Simulation summary

Task: estimate the r2SCAN result for wolframite-type MgMoO4 (at 2 GPa).
Answer: maximum first-shell bond length around molybdenum 1.877 angstrom and relative volume variation -1.359 %